Simulation summary

## HgZnNiF6 (P-31c, No. 163)
r2SCAN+U results
mean atomic volume: 13.0 Å^3/atom

## CrVS4 (C2, No. 5)
r2SCAN+rVV10 results
mean atomic volume: 18.5 Å^3/atom